La₃Pd₄Al₇ (C2/m) | r2SCAN (remark: metallic, and in good metals electrons carry most of the heat) | K/μ 2.61 | compressional wave velocity 4.81 km s⁻¹ | S-wave velocity V_S 2.42 km s⁻¹ | Debye velocity 2.71 km s⁻¹ | θ_D 298 K | κ_min 0.73 W/m·K